First-principles data

CsCl-type HoHg | r²SCAN (remark: 4f moments left out) | magnetic moment: 0.00 μB/formula unit
LiRaF3 [No. 166] | r2SCAN+rVV10 | magnetic moment: 0.00 μB per formula unit
LiBe2InTe4 [No. 82] | r2SCAN+rVV10 | net moment: 0.00 μB per formula unit
Ti3CrMn4 [No. 123] | r²SCAN (remark: doubtful) | net magnetic moment: 3.27 μB per formula unit
LiRh6BP3 [No. 187] | r²SCAN | total magnetic moment: 0.00 μB per formula unit
RbAuSe2 [C2/c] | HSEsol | magnetic moment: 0.00 μB per formula unit
CsTaWO6 [Imma] | PBE | magnetic moment per formula unit: 0.00 μB
SrAuP [No. 194] | HSE06 | net magnetic moment: 0.00 μB/formula unit
CeNi2Al [P63/mmc] | r²SCAN | total magnetic moment per formula unit: 0.00 μB
MnCoO3 [No. 148] | PBE | magnetic moment: 0.00 μB per formula unit
Li2MnPtO4 [No. 13] | PBE+U | total magnetic moment per formula unit: 0.00 μB
Rb3Li3Fe2F12 [No. 230] | r2SCAN+U (remark: the magnetic order is undecided) | net moment: 0.00 μB/formula unit
Tl2BaSnTe4 [No. 40] | r2SCAN+rVV10 | total magnetic moment: 0.00 μB/formula unit
LaMnPS [No. 129] | RPBE (remark: another spin order may be lower) | magnetic moment per formula unit: 1.72 μB
rutile molybdenum(IV) oxide [No. 136] | PBEsol | net moment per formula unit: 1.85 μB
CsSnBSe3 [No. 146] | r2SCAN+rVV10 | net moment per formula unit: 0.00 μB